DFT results

## RhSn2 (space group I4/mcm)
DFT-PBEsol results
volume of the conventional unit cell (12 atoms): 232.2 Å³
volume per atom: 19.35 Å³

## V2TiC2 (space group Immm)
DFT (r2SCAN) results
unit cell volume: 110.5 Å³
number of formula units Z: 2

## ScWFe (space group Imma)
SevenNet-0 (machine-learned potential) results
volume of the conventional unit cell: 200.0 Å³
number of atoms in the cell: 12

## Ca2CdWO6 (space group R3)
r2SCAN+D3(BJ)-ATM results
unit-cell volume (hexagonal axes): 390.2 Å³
number of formula units Z: 3